Simulation summary

DFT (r2SCAN) predicts that an isolated Ti solute atom in Ga$_{24}$Nb$_7$Ti in P4/mmm, tetragonal has a heat of solution of the dopant of -1.69 eV, a heat of solution of the dopant at saturation of -0.07 eV, a change of volume by one atom of the dopant of -1.2 Å³ and a binding energy of the dopant with a vacancy of -0.06 eV.